First-principles data

[DFT-HSE06] calcium metagermanate perovskite in Pnma, #62, (100) face, outermost layer 2 O, subsurface Ca, from the bulk band edges: surface ionization potential = 8.0 eV
[r2SCAN+rVV10] InSbS in Cm, #8, (010) face, outermost layer InSbS, subsurface InSbS, from the bulk band edges: surface ionization potential = 5.1 eV
[DFT-HSE06] Ca3SiN3F in C2/c, #15, (010) face, outermost layer 2 Ca, subsurface 2 N, from the bulk band edges: surface ionization potential = 2.9 eV
[DFT-r2SCAN] PtMgLu2O6 in P2_1/c, #14, (112) face: surface ionization potential = 5.8 eV
[DFT-HSE06] ordered AlSb0.25As0.75 in P-43m, #215, (100) face, outermost layer a half layer of SbAs, subsurface 2 Al, from the bulk band edges: surface ionization potential = 5.7 eV
[LAK] PdCs2Sb2 in Cmcm, #63, (010) face, film thickness 22.6 Å: surface ionization potential = 2.4 eV
[r2SCAN+rVV10] Ca3As4 in Fdd2, #43, (130) face, outermost layer Ca (out of 3 Ca), subsurface a half layer of As and 2 As, from the bulk band edges: surface ionization potential = 3.7 eV
[r2SCAN+U] TaVO4 in P2/c, (111) surface, ending in O over O and O, from the bulk band edges: surface ionization potential = 5.8 eV
[DFT-r2SCAN] ordered Cs0.875Li0.125Sn in Pa-3, #205, (210) face: surface ionization potential = 2.0 eV
[DFT-HSE06] chalcopyrite zinc germanium arsenide in I-42d, #122, (101) face, outermost layer a half layer of As, subsurface Zn, As and Ge, from the bulk band edges: surface ionization potential = 4.8 eV
[r2SCAN+rVV10] Sn2Se3 (tin sesquiselenide) in Pnma, #62, (101) face, outermost layer Sn, subsurface a half layer of Se and Se, from the bulk band edges: surface ionization potential = 4.8 eV
[r2SCAN+rVV10] CdMg2SeS2 in Cmc2_1, #36, (100) face, outermost layer CdSe, subsurface MgS, from the bulk band edges: surface ionization potential = 6.8 eV